With DFT (r2SCAN), we obtain for orthorhombic LiBa₂CuAs₂ (space group Pmma) a volume of the conventional unit cell (Z = 2) of 313.2 Å³.

Calculations on triclinic CsSb₂S₄ (space group P1̄) with r2SCAN+rVV10 yield a volume of the conventional unit cell (Z = 2) of 394.0 Å³ and a volume per atom of 28.14 Å³.

Calculations on cubic HfVF₆ (space group Fm3̄m) with DFT (PBEsol) yield a cell volume V (32 atoms) of 527.5 Å³ and a volume per atom of 16.48 Å³.

With r2SCAN+SOC, we obtain for tetragonal Au₂CuTiTe₄ (space group I4̄2m) a unit cell volume (Z = 2) of 463.8 Å³.

Calculations on monoclinic V₄Rh₃Pt₂ (space group C2/m) with DFT (r2SCAN) yield a cell volume V of 250.4 Å³, a number of atoms in the cell of 18 and a volume per atom of 13.91 Å³.

Calculations on cubic Nb₂CN (space group Fd3̄m) with SevenNet-0 (machine-learned potential) yield a cell volume V of 726.0 Å³ and a number of atoms in the cell of 64.

Calculations on tetragonal SnPb₄Ge₅ (space group I4̄) with rSCAN yield a cell volume of 631.1 Å³ and a number of formula units Z of 2.

Calculations on orthorhombic SrCu (space group Cmcm) with DFT (r2SCAN) yield a volume of the unit cell (Z = 4) of 226.1 Å³.

With DFT (PBEsol), we obtain for PbHgSeTe (space group R3m) a volume of the unit cell (hexagonal axes) of 332.9 Å³ and a number of atoms in the cell of 12.

With DFT (r2SCAN), we obtain for monoclinic La₂Rh₂Au (space group P2/m) a cell volume V (5 atoms) of 116.0 Å³.

Calculations on orthorhombic Ag₂Cu₃Al₈ (space group Cmmm) with DFT (PBEsol) yield a unit cell volume of 415.8 Å³ and a number of formula units Z of 2.

With DFT (r2SCAN), we obtain for tetragonal Pd₉CuBi₂ (space group P4/mmm) a unit cell volume (Z = 1) of 194.3 Å³.

With DFT (r2SCAN), we obtain for Hg4SSe2Te (space group P3m1) a unit cell volume (8 atoms) of 240.8 Å³.

With DFT (r2SCAN), we obtain for hexagonal ZrCo₅ (space group P6/mmm) a unit cell volume of 77.46 Å³ and a number of formula units Z of 1.

With r2SCAN+rVV10, we obtain for inverse perovskite Ba₃GeO (space group Pnma) a unit cell volume of 609.6 Å³ and a number of atoms in the cell of 20.

Calculations on monoclinic Au₂AgPd₂Zn₂ (space group C2/m) with PET-OMat-S (machine-learned potential) yield a volume of the conventional unit cell (14 atoms) of 225.6 Å³.

Calculations on tetragonal Cd₄SnSe₅ (space group I4/mmm) with DFT (r2SCAN) yield a volume of the unit cell of 475.2 Å³, a number of atoms in the cell of 20 and a volume per atom of 23.76 Å³.

With DFT (r2SCAN), we obtain for hexagonal FeAl₃ (space group P6₃/mmc) a cell volume V (8 atoms) of 112.6 Å³.

Calculations on cubic InGa₃N₄ (space group Pm3̄m) with PET-OMAD-S (machine-learned potential) yield a unit cell volume of 82.99 Å³ and a number of formula units Z of 1.

With r2SCAN+rVV10, we obtain for Na2SrHgSb2 (space group P21/m) a volume of the conventional unit cell of 350.9 Å³ and a number of formula units Z of 2.

Calculations on tetragonal CrFeZnTl (space group P4mm) with DFT (PBE) (remark: not the ground state) yield a conventional cell volume (Z = 1) of 64.36 Å³.

Calculations on tetragonal TlAgTe₂ (space group I4̄m2) with DFT (PBEsol) yield a unit cell volume (8 atoms) of 222.6 Å³.

Calculations on tetragonal CaAuZn₃ (space group I4mm) with PET-OMAD-S (machine-learned potential) yield a volume of the conventional unit cell (10 atoms) of 187.0 Å³.

Calculations on orthorhombic MgAlPSe (space group Pmn2₁) with r2SCAN+rVV10 yield a unit-cell volume of 183.8 Å³, a number of formula units Z of 2 and a volume per atom of 22.98 Å³.

With r2SCAN+rVV10, we obtain for monoclinic Nb₂TeS₃ (space group Pm) a volume of the conventional unit cell (6 atoms) of 131.2 Å³ and a volume per atom of 21.86 Å³.

With r2SCAN+U, we obtain for tetragonal TlCuO (space group I4/m) a unit-cell volume of 482.2 Å³, a number of formula units Z of 8 and a volume per atom of 20.09 Å³.

With r2SCAN+rVV10, we obtain for monoclinic Ga₂S₃ (space group C2/c) a unit cell volume of 438.8 Å³, a number of formula units Z of 4 and a volume per atom of 21.94 Å³.

Calculations on monoclinic MgCdCl₂ (space group C2/m) with optB86b-vdW yield a volume of the conventional unit cell (8 atoms) of 206.9 Å³.

Calculations on Co3Pt4Sn4 (space group P3m1) with DFT (PBEsol) yield a volume of the unit cell of 176.0 Å³, a number of formula units Z of 1 and a volume per atom of 16.00 Å³.

With MS2, we obtain for tetragonal CsK (space group P4/mmm) (remark: doubtful: it relaxed to a cell whose proportions differ from the given one's by over 8%) a cell volume V (2 atoms) of 192.1 Å³.

With r2SCAN+rVV10, we obtain for trigonal Mg₂Ga₂Te₂S₃ (space group P3̄m1) a unit cell volume (Z = 1) of 215.1 Å³.

Calculations on orthorhombic Zr₆AlGaSe₂ (space group Amm2) with optPBE-vdW yield a cell volume V of 433.5 Å³, a number of atoms in the cell of 20 and a volume per atom of 21.67 Å³.